Simulation summary

formula  symmetry  system  theory  result
Hg3S2Se  P-4m2  -  PET-OMat-S (machine-learned potential)  frequency of the lowest Γ-point optical mode (negative values denote imaginary frequencies) 20.32 cm-1
La2O2(CN2)  P63/mmc  -  r2SCAN meta-GGA  zz component of the O electric-field-gradient tensor in its principal axis system -0.43 ×10²¹ V/m²; (Vxx − Vyy)/Vzz at the O site 0.00; magnitude of e²qQ/h at the O site 0.269 MHz; highest-frequency O NQR line 0.081 MHz; zz component of the N electric-field-gradient tensor in its principal axis system 1.33 ×10²¹ V/m²; (Vxx − Vyy)/Vzz at the N site 0.00
Ag(111)–α-In2Se3 monolayer (octahedral In down) interface  -  -  r2SCAN+rVV10  Wad (unrelaxed) 0.911 J/m2; interlayer spacing at the contact 2.469 Å; work function Φ of the contact 4.349 eV; ΔE_vac on adding the sheet -0.476 eV
Fe3GaAl2  Pmmm  -  r2SCAN meta-GGA  crystallographic density Dx 6.38 g/cm^3; energy above the convex hull of competing phases 42 meV/atom; cohesive energy 4.17 eV/atom; N(EF) 0.22 per eV per atom
CeTcH4  Ama2  -  r2SCAN shifted to the HSE06 gap  refractive index n (λ → ∞) 2.98; high-frequency dielectric constant ε∞ 8.87; optical constant n at 589 nm 3.74; Δn(λ → ∞) 0.132; birefringence value (Δn) at λ = 589 nm 0.609; direct-transition absorption onset at α = 1 × 10⁴ cm⁻¹ 2.11 eV
GaGeAt  Cmcm  -  r2SCAN+rVV10  calculated band gap Eg 0.05 eV
Ca2Pd6SiP  Pmmn  -  r2SCAN meta-GGA  partial DOS of Ca 3d states at EF per eV and Ca atom 0.15; partial DOS of Pd 4d states at EF per eV and Pd atom 0.24; partial DOS of Si 3p states at EF per eV and Si atom 0.58; partial DOS of P 3p states at EF per eV and P atom 0.50
Ti2VO5  C2/c  element: V  PBEsol+U+V  mean Hubbard parameter U from linear-response calculations 6.88 eV; mean linear-response V (metal–ligand) 1.23 eV; d-projected weight at the valence-band maximum (VBM) within PBEsol+U+V 74 %